* intermetallic PtNi2Al3 in Cmmm, no. 65: DFT-PBEsol unit cell volume (Z = 2) 152.6 Å³, volume per atom 12.71 Å³
* tetragonal chalcocite (Cu2S): DFT-r2SCAN cell volume 174.7 Å³, number of formula units Z 4